{"formula": "Lu₂SnI₂", "sg": "P-3m1, No. 164", "xc": "optB86b-vdW", "unit-cell volume [Å³]": 165.8, "number of formula units Z": 1}
{"formula": "MgLaPd4In2", "sg": "R-3m", "xc": "MACE-MPA-0 (machine-learned potential)", "unit-cell volume (hexagonal axes) [Å³]": 480.1, "number of atoms in the cell": 24}
{"formula": "Na₂TiO₃", "sg": "C2/c, No. 15", "xc": "DFT-PBEsol", "unit-cell volume (48 atoms) [Å³]": 523.2}
{"formula": "SrCuNb₂O₆F", "sg": "I-4m2, No. 119", "xc": "DFT-r2SCAN", "unit-cell volume [Å³]": 290.8, "number of atoms in the cell": 22, "volume per atom [Å³]": 13.22}
{"formula": "HfTa₃C₄", "sg": "Pm-3m, No. 221", "xc": "OFR2", "unit-cell volume (Z = 1) [Å³]": 90.77}
{"formula": "K4CrPtF12", "sg": "R-3m", "xc": "PET-OMat-S (machine-learned potential)", "unit-cell volume (hexagonal axes, 54 atoms) [Å³]": 903.1}
{"formula": "HfSn3O8", "sg": "P2/m", "xc": "r2SCAN+D3(BJ)", "unit-cell volume [Å³]": 145.7, "number of formula units Z": 1}
{"formula": "Ag₈SnSe₆", "sg": "Pmn2₁, No. 31", "xc": "vdW-DF2", "remark": "it relaxed far from the starting structure", "unit-cell volume (Z = 2) [Å³]": 814.5, "volume per atom [Å³]": 27.15}